formula, symmetry, method, electronic DOS at the Fermi energy [per eV per atom]
Zr4TaRu5, P4/mmm, r2SCAN, 0.45
Rh3Si4, Pnma, r2SCAN, 0.12
Ca5Pt3, I4/mcm, r2SCAN, 0.40
Hf4C2PS, P-6m2, r2SCAN, 0.33
MgMn4Sn6, I-42m, r2SCAN, 0.43
In3ZrS6, P2_1/m, r2SCAN, 0.095
SrAg3Al3, P21/m, r2SCAN, 0.27
Y2Pt4Zn3Al, P-4m2, r2SCAN, 0.46
Ni15O16, R-3m, r2SCAN+U, 0.17
Y6RuIr5, Immm, r2SCAN, 0.30
La3PdAu2Hg2In, Amm2, r2SCAN, 0.67
CaPt2Ga, R-3m, r2SCAN, 0.38
RbPbCo2Cl8, R-3, r2SCAN+U+rVV10, 0.42
EuIrGe2, Cmcm, r2SCAN, 0.73
Mn2Rh5SnB2, P4/mbm, r2SCAN, 0.19
BiCrTe2, R-3m, r2SCAN+rVV10, 0.28
Y2Pt2In3, C2/m, r2SCAN, 0.71
Cs2HgI, Cmcm, r2SCAN+rVV10, 0.45
CrMnP, P-62m, r2SCAN, 0.35
Li2MnInS4, P2/m, r2SCAN, 0.22
V3Mn5, Cmmm, r2SCAN, 0.33
Ni3In2Te2, R-3m, r2SCAN, 0.49
HfRhPt2, P4/mmm, r2SCAN, 0.72
MgPt5Sb, P4/mmm, r2SCAN, 0.43